DFT results

KRb2ScCl6 (R-3) was studied in DFT-PBEsol, where its unit cell volume (hexagonal axes, 30 atoms) equals 917.9 Å³.